Calculated properties

1. triclinic Sn2BeMgP2As2 (P1, no. 1): B3PW91 cell volume V (8 atoms) 188.4 Å³
2. monoclinic Cu3NiLa4 (Pm, no. 6): DFT-r2SCAN cell volume V (8 atoms) 193.1 Å³